Computed values

1. Sr$_3$Mo$_2$O$_5$N$_2$ (space group I4/mmm): r²SCAN unit cell volume 329.0 Å³, number of formula units Z 2, volume per atom 13.71 Å³
2. Cd3SnTe3S (space group Cm): PET-OMAD-S (machine-learned potential) cell volume V (Z = 4) 935.7 Å³
3. pyrite-type palladium(II) fluoride: GGA-PBEsol unit cell volume 145.9 Å³, number of atoms in the cell 12
4. Mg$_3$Cd$_2$In$_6$ (space group P-1): r²SCAN+rVV10 volume of the unit cell (11 atoms) 256.1 Å³